Simulation summary

Hg₃ZnSeTe₃ [Pmm2] by PBEsol => cell volume V 250.6 Å³, number of formula units Z 1, volume per atom 31.32 Å³
1T-HfS₂ [P3̄m1] by rev-vdW-DF2 => cell volume V (3 atoms) 66.69 Å³
Cs₃TlPoS [P1̄] by optB86b-vdW => cell volume V (12 atoms) 515.2 Å³
YRe₂GeC [Cmcm] by r²SCAN => cell volume V 321.3 Å³, number of atoms in the cell 20